## K4Sn2GeSi (I-4)
r²SCAN results
unit cell volume: 2204 Å³
number of atoms in the cell: 64
volume per atom: 34.43 Å³

## Mg31PdGe16 (I-43m)
B3LYP results
cell volume V: 2098 Å³
number of atoms in the cell: 96
volume per atom: 21.85 Å³

## ScAlAs2 (P4/mmm)
GGA-PBE results
unit cell volume: 80.06 Å³
number of formula units Z: 1

## Li2BaCaAs2 (P-3m1)
r²SCAN results
cell volume V: 141.7 Å³
number of formula units Z: 1

## Co2IrSi3 (P4/mmm)
r²SCAN-L results
unit cell volume (Z = 1): 68.80 Å³

## Nb5Cu (Cmmm)
r²SCAN results
unit cell volume (12 atoms): 204.2 Å³
volume per atom: 17.02 Å³

## Ca3Hg2 (P4/mbm)
GGA-PBEsol results
volume of the unit cell (Z = 2): 291.7 Å³

## MoIrPd (P2/m)
r²SCAN results
volume of the conventional unit cell (Z = 4): 177.6 Å³

## ScCu4Al (F-43m)
HSE results
unit cell volume (24 atoms): 337.0 Å³

## Na2NbAsO6 (Ima2)
r²SCAN results
volume of the conventional unit cell (Z = 4): 502.0 Å³
volume per atom: 12.55 Å³

## Ca3Gd2Sb3O14 (C2/m)
r²SCAN results
unit cell volume: 579.5 Å³
number of atoms in the cell: 44

## YbPt (Pnma)
r²SCAN results
volume of the conventional unit cell: 173.8 Å³
number of atoms in the cell: 8

## AlN (aluminum nitride)
PBE+D3(BJ)-ATM results
volume of the conventional unit cell (4 atoms): 41.80 Å³
volume per atom: 10.45 Å³

## TaMo2Si2C5 (P3m1)
GGA-PBEsol results
cell volume V (Z = 1): 119.1 Å³

## SnZnSSe (P-6m2)
rev-vdW-DF2 results
unit-cell volume: 238.0 Å³
number of formula units Z: 2
volume per atom: 29.75 Å³

## RuCoSi4 (P4/mmm)
GGA-PBEsol results
unit-cell volume (6 atoms): 81.50 Å³
volume per atom: 13.58 Å³